cubic CeO2(111) on hexagonal MoS2(0001) by r²SCAN+rVV10 with HSE06 band edges → valence offset (film less substrate) -1.80 eV, conduction offset (film less substrate) 0.229 eV
t-ZrO2(001) on rhombohedral BaSiF6(10-10) by r²SCAN+rVV10 with HSE06 band edges → valence offset (film less substrate) 2.34 eV, conduction offset (film less substrate) -2.29 eV
rhombohedral ScAlCO(01-12) on cubic Sc2O3(100) by r²SCAN+rVV10 with HSE06 band edges → valence offset (film less substrate) 3.87 eV, conduction offset (film less substrate) -0.65 eV
tetragonal InGaP2(100) [zincblende (110)] on tetragonal CuInS2(101), lattice match 3 by r²SCAN+rVV10 with HSE06 band edges → valence offset (film less substrate) 0.0661 eV, conduction offset (film less substrate) 0.658 eV
orthorhombic AlInN2(100) [wurtzite (11-20)] on monoclinic ZnAs2(100) by r²SCAN+rVV10 with HSE06 band edges → valence offset (film less substrate) -1.79 eV, conduction offset (film less substrate) -0.152 eV
monoclinic Al2O3(100) on tetragonal PbTiO3(100) by r²SCAN+rVV10 with HSE06 band edges → valence offset (film less substrate) -1.23 eV, conduction offset (film less substrate) 2.55 eV
orthorhombic BeSiN2(010) on low-BaSi2O5(100) by r²SCAN+rVV10 with HSE06 band edges → valence offset (film less substrate) 2.46 eV, conduction offset (film less substrate) 2.28 eV
P63/mmc BaAgP(10-12) on F-43m TaRuSb(110) by r²SCAN+rVV10 with HSE06 band edges → valence offset (film less substrate) 0.24 eV, conduction offset (film less substrate) -0.27 eV